Simulation summary

According to r2SCAN, La2IrPt3Sn4 [P-4m2] has a width of the hyperbolic frequency range of 0.00 eV and an average interband contribution to Im(ε) in the 800–2500 nm range of 30.
According to r2SCAN with spin–orbit coupling, valence-band holes in Y$_2$P$_4$O$_{13}$ [C222$_1$] has a maximum power factor per unit relaxation time (PF/τ) at room temperature of 7.9 ×10¹⁰ W/(m K² s), a maximum power factor per unit relaxation time (PF/τ) at 600 K of 9.3 ×10¹⁰ W/(m K² s) and a maximum power factor per unit relaxation time (PF/τ) at 900 K of 8.8 ×10¹⁰ W/(m K² s).
At the HSE06 level, wurtzite AlSb [P63mc] shows a theoretical E$_g$^dir of 1.62 eV. Experiment gives AlSb (F-43m) a smallest direct gap of 2.22 eV (300 K).
According to r2SCAN, FeRh2In [P4/mmm] (remark: without LO-TO splitting) has a highest optical phonon frequency at Γ of 248 cm⁻¹.
At the r2SCAN level, PtPd$_2$ [Cmcm] (under uniaxial strain of -4.5% in the [001] direction, other dimensions fixed) shows a frequency of the lowest Γ-point optical mode (negative values denote imaginary frequencies) of 102.9 cm⁻¹.
At the r2SCAN level, CaPd$_2$Zn$_9$ [P6/mmm] shows a CIE 1976 lightness of 85, a colour parameter a* of -1, a CIELAB b* of 7 and a chroma C* of 7.
At the r2SCAN level, Ca$_5$Pt$_2$Bi [I4/mcm] shows an electronic density of states N(E$_F$) with SO coupling of 0.61 per eV per atom.
According to r2SCAN, the (100) facet of Zr$_3$AuIn$_2$ [P4/mmm] (terminated by 3 Zr, with AuIn$_2$ beneath and, on the other side, AuIn$_2$-terminated, with 3 Zr beneath) has a mean surface energy γ of 1.72 J/m2 and a mean surface stress (f$_{xx}$ + f$_{yy}$)/2 (tension positive) of 1.1 N/m.
At the r2SCAN+U+rVV10 level, BiMnF$_6$ [P$\bar{1}$] shows a formation energy from the elements of -2.68 eV atom⁻¹.
According to r2SCAN+rVV10, orthorhombic FeCeRbS₃ [Cmcm] has a theoretical band-gap energy of 0.00 eV.
At the r2SCAN level, BaPdAgSn$_2$ [P4/nmm] shows a theoretical band-gap energy of 0.00 eV.
At the r2SCAN+rVV10 level, Sr2ErPaBi4 [P2/m] shows a formation energy from the elements of -0.90 eV atom⁻¹.
According to r2SCAN, CuRh$_5$Se$_8$ [F$\bar{4}$3m] has an average net Bader charge per Cu atom of 0.45 e, an average net Bader charge per Rh atom of 0.30 e and an average net Bader charge per Se atom of -0.24 e.
At the r2SCAN with hybrid band edges level, amorphous Sc2Zr2O7 on GaN (remark: a learned potential made the glass; this method failed a lab check: barrier for electrons) shows an electron injection barrier of 1.625 eV.
According to r2SCAN+rVV10, Sr$_4$GeTe$_5$ [I4] has an E$_{hull}$ of 57 meV/atom, an atomization energy per atom of 4.02 eV atom⁻¹, a crystallographic density D$_x$ of 4.96 g/cm^3 and a formation energy with SOC of -1.581 eV atom⁻¹.
At the r2SCAN level, Mg$_2$Zn$_3$Al [Fmmm] shows a cell volume per atom of 17.0 Å³ per atom.
At the r2SCAN+U level, FeVSbO$_6$ [P4$_2$nm] shows a cell volume per atom of 10.6 Å³ per atom.
According to r2SCAN, TiAl$_2$Si [I4/mmm] has a bulk modulus K of 125 GPa.
According to r2SCAN+U, Mg2MnNbO6 [P1] has a zz component of the Mn electric-field-gradient tensor in its principal axis system of -4.06 ×10²¹ V/m², a η$_Q$(Mn) of 0.23, a magnitude of e²qQ/h at the Mn site of 32.4 MHz, a highest nuclear quadrupole resonance frequency of manganese of 9.61 MHz, a zz component of the Nb electric-field-gradient tensor in its principal axis system of -9.19 ×10²¹ V/m² and a η$_Q$(Nb) of 0.20.
At the r2SCAN level, Mg4Ag5Ga2 [P2/m] shows an interband ε$_2$ at 3 eV of 6.9 and an interband ε$_2$ at 5 eV of 2.5.
At the r2SCAN level, BaZr2As2O [P4/mmm] shows an average interband contribution to Im(ε) in the 800–2500 nm range of 6.1.
According to r2SCAN with spin–orbit coupling, conduction electrons in CaLaON [P4/mmm] (remark: The undoped crystal's own electrons and holes change the coefficient by 10 μV/K or more up to 10¹⁹ per cm³ at 600 K and up to 10¹⁹ at 900 K, and the second set's often at heavier doping and lower temperature too. Those values hang on the gap, and on giving electrons and holes the same relaxation time. r2SCAN usually makes a gap too narrow. HSE06 gives these bands a gap of 0.90 eV) has a S at carrier concentration 1e+18 cm⁻³ and T = 900 K of -86 μV K⁻¹, a S at carrier concentration 1e+19 cm⁻³ and T = 900 K of -170 μV K⁻¹, a S at carrier concentration 1e+20 cm⁻³ and T = 900 K of -198 μV K⁻¹ and a S at carrier concentration 1e+21 cm⁻³ and T = 900 K of -92 μV K⁻¹.
According to HSE06, Ba$_2$FeO$_2$F$_2$ [I4/mmm] has a frequency of the lowest Γ-point optical mode (negative values denote imaginary frequencies) of 88.37 cm⁻¹.
According to r2SCAN+U, SrPb2NpO6 [R3] has a total magnetic moment per atom of 0.10 Bohr magnetons per atom.